SnPbI4 in No. 10
functional: r2SCAN
average in-plane electron effective mass (r2SCAN): 0.27 m_e

CdCaSbBr in No. 164
functional: derived from a calculation of effective masses (r2SCAN on HSE06+D3's structure, without spin-orbit coupling)
average in-plane electron effective mass (r2SCAN): 0.27 m_e